formula, symmetry, system, measured, functional, RI at 589 nm (incl. excitons)
9R perovskite BaO3Si, -, -, BaO3Si (P212121): refractive index 1.67, HSE06+BSE, 1.925
Mg2O3Zn, P-6m2, "biaxial ε∥ = +1%, (0001) plane", -, G0W0+BSE, 1.846
CaAgRhH6, F-43m, +0.75% uniaxial strain along [001], -, HSE06+BSE, 2.474